According to TM, the PbCd2Se3 (010) surface (space group C2/c, No. 15) (thickness t = 12.3 Å) has a calculated smallest direct gap of 1.232 eV.